Computed values

[DD-RSH-CAM] Cs2Pd(N3)4 in P21/c, N vacancy, site 4e at 0.16 0.68 0.63: (+1/0) thermodynamic transition level above the valence band edge = 2.61 eV, (+1/0) thermodynamic transition level below the conduction band edge = 2.47 eV, (0/−1) thermodynamic transition level above the valence band edge = 4.73 eV, (0/−1) thermodynamic transition level below the conduction band edge = 0.35 eV
[HSE06 hybrid DFT] CaBi₂O₄ in C2/m, La_Ca: (+1/0) thermodynamic transition level above the valence band edge = 2.90 eV, (+1/0) thermodynamic transition level below the conduction band edge = 0.02 eV